formula & space group & method & phonon contribution to the entropy (T = 50 K) [J/(mol K)] & phonon contribution to the entropy (T = 100 K) [J/(mol K)] & phonon contribution to the entropy (T = 200 K) [J/(mol K)] & phonon contribution to the entropy (T = 298 K) [J/(mol K)] & phonon contribution to the entropy (T = 600 K) [J/(mol K)] & phonon contribution to the entropy (T = 1000 K) [J/(mol K)] & experimental value \\
\hline
RbAgZrSeS$_2$ & P2$_1$/m & r2SCAN+rVV10 & 33.0 & 85.8 & 167.4 & 222.0 & 323.4 & 399.0 & - \\
α-Bi & - & r2SCAN+rVV10 & 14.3 & 28.4 & 44.7 & 54.5 & 71.8 & 84.6 & standard entropy 56.72 J/(mol K) (298 K) \\
CaMg2BiAs & P3m1 & r2SCAN+rVV10 & 21.5 & 62.5 & 129.5 & 175.0 & 259.5 & 322.5 & - \\
CaTiN$_2$ & Pmmn & r2SCAN meta-GGA & 3.2 & 16.0 & 47.6 & 74.4 & 134.0 & 182.4 & - \\
AuIrF6 & P-1 & r2SCAN+rVV10 & 31.2 & 77.6 & 157.6 & 219.2 & 344.8 & 443.2 & - \\
2H-AgInO$_2$ & P6$_3$/mmc & r2SCAN meta-GGA & 14.4 & 36.8 & 74.8 & 105.2 & 167.6 & 216.8 & - \\
In3GaN4 & Cm & r2SCAN meta-GGA & 13.6 & 48.0 & 113.6 & 168.0 & 288.0 & 385.6 & - \\
CaPdSeO$_6$ & P312 & r2SCAN meta-GGA & 7.2 & 29.7 & 88.2 & 144.0 & 273.6 & 381.6 & - \\
Ga$_3$AlN$_4$ & P$\bar{4}$3m & r2SCAN meta-GGA & 4.0 & 21.6 & 68.8 & 115.2 & 226.4 & 321.6 & - \\
KSbO$_2$ & C2/c & r2SCAN meta-GGA & 14.8 & 40.4 & 82.4 & 114.0 & 177.2 & 226.8 & - \\
YPSe$_3$S & P$\bar{1}$ & r2SCAN+rVV10 & 28.2 & 75.6 & 149.4 & 201.0 & 300.0 & 375.0 & - \\
CoSiF$_6$ & R$\bar{3}$ & r2SCAN+U & 8.8 & 36.0 & 96.8 & 150.4 & 268.8 & 365.6 & - \\
Ba$_3$InS$_4$Cl & I4/mcm & r2SCAN+rVV10 & 54.9 & 142.2 & 267.3 & 350.1 & 502.2 & 615.6 & - \\
NaCdAlF6 & Pnma & r2SCAN meta-GGA & 17.1 & 57.6 & 142.2 & 210.6 & 351.0 & 462.6 & - \\
Pb$_3$(IO$_3$)$_2$Cl$_4$ & C2/c & r2SCAN meta-GGA & 96 & 222 & 405 & 530 & 770 & 956 & - \\
ScCo2Sn & Fm-3m & r2SCAN meta-GGA & 6.4 & 32.4 & 82.8 & 118.4 & 185.2 & 235.6 & - \\
AgZn$_2$GaTe$_4$ & I$\bar{4}$2m & r2SCAN+rVV10 & 61.6 & 145.6 & 264.0 & 339.2 & 476.0 & 577.6 & - \\
Ba3GdRu2O9 & P63/mmc & r2SCAN meta-GGA & 42 & 125 & 273 & 387 & 621 & 806 & - \\
Sr$_3$Al$_2$N$_4$ & Pnna & r2SCAN meta-GGA & 16.2 & 55.8 & 131.4 & 194.4 & 330.3 & 440.1 & - \\
CoAl$_3$ & Pnma & r2SCAN meta-GGA & 3.6 & 19.2 & 59.2 & 91.2 & 156.0 & 206.0 & - \\
Ag$_2$BeSnS$_4$ & I$\bar{4}$2m & r2SCAN meta-GGA & 48.8 & 105.6 & 197.6 & 264.0 & 395.2 & 495.2 & - \\
CuMnHfS$_4$ & Imma & r2SCAN meta-GGA & 22.4 & 69.3 & 154.0 & 214.2 & 330.4 & 418.6 & - \\
Ba2Bi2O5 & P21/c & r2SCAN meta-GGA & 42.3 & 108.9 & 213.3 & 288.0 & 433.8 & 545.4 & - \\
Mn3SnO8 & P63mc & r2SCAN+U & 6 & 29 & 97 & 169 & 340 & 484 & - \\
cubic dicesium uranium hexabromide (Cs2UBr6) & Fm-3m & r2SCAN+U & 147.6 & 270.0 & 414.0 & 501.3 & 657.0 & 771.3 & - \\
Ca$_3$BiO$_3$Cl$_3$ & Pnma & r2SCAN meta-GGA & 35 & 100 & 212 & 295 & 457 & 582 & - \\
CuAl & Pnma & r2SCAN meta-GGA & 3.8 & 15.8 & 39.4 & 56.6 & 89.8 & 114.8 & - \\
Cu$_4$HfTe$_4$ & I$\bar{4}$2m & r2SCAN+rVV10 & 55.8 & 149.4 & 283.5 & 368.1 & 522.0 & 636.3 & - \\
Ca2MgSe3 & Immm & r2SCAN meta-GGA & 20.4 & 72.0 & 155.4 & 210.6 & 312.6 & 388.2 & - \\
Bi2MgSe4 & R-3m & r2SCAN+rVV10 & 47.6 & 122.5 & 226.8 & 293.3 & 413.0 & 501.9 & - \\
Ag$_2$AlTe$_3$ & Cc & r2SCAN+rVV10 & 59.4 & 123.6 & 210.6 & 266.4 & 368.4 & 444.6 & - \\
Cd$_2$B$_2$O$_5$ & P$\bar{1}$ & r2SCAN meta-GGA & 16.2 & 52.2 & 118.8 & 171.9 & 291.6 & 394.2 & - \\